DFT results

With PBE0, we obtain for Sr replacing Hf adjacent to Zr replacing Hf in monoclinic hafnium oxide (P2₁/c) (remark: the host may rearrange around Sr_Hf–Zr_Hf(+2); the host may rearrange around Sr_Hf(+2)) a complex binding energy ((Sr_{Hf}–Zr_{Hf}) (q = +2) from Sr_{Hf} (q = +2) + Zr_{Hf} (q = 0), energy released on pairing) of -0.43 eV.